Simulation summary

Compound	Space group	Theory	Remark	Mixing enthalpy with respect to P21/m YHOSe and P21/m YHSSe [meV/atom]
Y2H2SOSe2	Pm	PBEsol	doubtful: the cell and its end members may not have kept one structure	89.06